Computed values

Compound & Symmetry & Functional & Remark & Average electron effective mass [mₑ] \\
\hline
LaLuCu$_2$O$_2$Te$_2$ & P4mm, tetragonal & PBEsol & doubtful & 1.79 \\
CsRb3S2 & P-4m2 & PBEsol & - & 0.34 \\
Cd$_3$SbI$_2$Cl & Pm, monoclinic & HSE06 with spin-orbit coupling where it matters & - & 0.21 \\
Al$_2$Ga$_2$PAs$_2$Sb & P1, triclinic & HSE06 & - & 0.18 \\
CsBCl4 & P42/nmc & r2SCAN+rVV10 & - & 0.76 \\
MgAsPN$_4$ & Cc, monoclinic & EV93 & - & 0.49 \\
Na$_2$BeSiO$_4$ & P2$_1$/c, monoclinic & r2SCAN & - & 0.49 \\
Sc$_3$MoN$_4$ & P2/c, monoclinic & r2SCAN & - & 0.57 \\